Calculated properties

monoclinic ZrTiS4Br4 (space group No. 5) by vdW-DF-C09 -> volume 24.1 Å³ per atom
monoclinic Sr3Ni4Ga2 (space group No. 12) by r2SCAN -> field gradient Vzz (Ga) 9.80 ×10²¹ V/m², field gradient's asymmetry (Ga) 0.29, quadrupole coupling size (Ga) 40.5 MHz, highest NQR line (Ga) 20.5 MHz
monoclinic Sr2(Cl2)(SeO4)2 (space group No. 12) by r2SCAN -> mean Bader basin volume (Sr) 18.8 Å³, mean Bader basin volume (Se) 8.3 Å³, mean Bader basin volume (Cl) 31.2 Å³, mean Bader basin volume (O) 18.7 Å³
monoclinic SbAs3Se6 (space group No. 11), As interstitial (As_i), under the most favorable growth conditions for the defect by r²SCAN+rVV10 with HSE06 band edges (remark: further charges may be stable) -> formation energy with Fermi level in mid gap 0.98 eV
orthorhombic SrSn3Te4 (space group No. 65) by r²SCAN+rVV10 -> gap slope with pressure -66.9 meV/GPa, calculated gap slope with log volume 2.91 eV, calculated least direct gap slope with log volume 2.66 eV, hydrostatic bulk modulus 43.5 GPa
Y2MgInN (space group P4/mmm) by r2SCAN -> sunlight absorbed by an opaque piece 55 %, daylight through a 10 nm film 29 %, width of hyperbolic range 0.00 eV, mean interband ε2 from 800 to 2500 nm 19
Al2GeO5 (space group Pnma), temperature: 300 by Boltzmann equation in PET-MAD, on a structure that the potential relaxed and DFT didn't -> mean lattice thermal conductivity at 300 K by the Boltzmann equation in a learned potential 10.60 W/(m K), mean lattice thermal conductivity with one isotope of each element at 300 K by the Boltzmann equation in a learned potential 10.70 W/(m K), mean width of the phonons, as a share of their frequency, at 300 K by the Boltzmann equation in a learned potential 1.40 %, share of the lattice thermal conductivity that is tunnelling between modes at 300 K by the Boltzmann equation in a learned potential 5.63 %, share of the heat-carrying phonons' scattering that is by four-phonon collisions at 300 K by the Boltzmann equation in a learned potential 12.7 %, free path beyond which half of the heat is carried at 300 K by the Boltzmann equation in a learned potential 48.4 nm
AgIn5S8 (space group F-43m), F on S's site, site 16e at 0.87 0.87 0.87 by r²SCAN with HSE06 band edges -> transition level above valence band (+1/0) 0.94 eV, transition level below conduction band (+1/0) 0.01 eV
tetragonal Ta4NiRh (space group No. 97) by r2SCAN -> interband ε2 (3 eV) 18, interband ε2 (5 eV) 12
orthorhombic NiV2Te5 (space group No. 63) by r²SCAN+rVV10 -> plasma frequency 1.51 eV, rms Fermi velocity 1.72 ×10⁵ m/s, resistivity times mean free path 48.0 ×10⁻¹⁶ Ω m², lowest plasma frequency 1.17 eV, highest plasma frequency 1.68 eV, resistivity times mean free path along best axis 36.7 ×10⁻¹⁶ Ω m²
triclinic Ca4NiAu7 (space group No. 1), (0 1 -1)-oriented surface, NM calculation by r2SCAN -> surface energy 0.74 J/m²
α-aluminum oxide, Y–vacancy defect pair (YAl–VO) by HSE06 (remark: another spin is within 0.1 eV) -> net spin moment (charge -2) 0 μB
rhombohedral YNi2SbO6 (space group No. 146), temperature: 300 K by r²SCAN+U -> frequency below which heat is carried in 100 nm grains (50%) 85 cm-1, frequency below which heat is carried in 100 nm grains (90%) 179 cm-1
tetragonal ZnCdO2 (space group No. 123), uniaxially strained by +1.2% along [001] by r²SCAN+D4 -> density of states within about 0.2 eV of the Fermi level 0.048 states/eV per atom, energy relative to the unstrained cell 0.704 meV/atom, uniaxial stress, positive in tension 1.722 GPa
SiGe(110) with a Ge(110) overlayer by r²SCAN+rVV10 with HSE06 band edges -> valence offset (film less substrate) 0.455 eV, conduction offset (film less substrate) 0.118 eV
cubic Ba2PdHfO6 (space group No. 225), electrons in the conduction band by HSE06 with spin–orbit coupling -> highest power factor over relaxation time (300 K) 53 ×10¹⁰ W/(m K² s), highest power factor over relaxation time (600 K) 100 ×10¹⁰ W/(m K² s), highest power factor over relaxation time (900 K) 140 ×10¹⁰ W/(m K² s)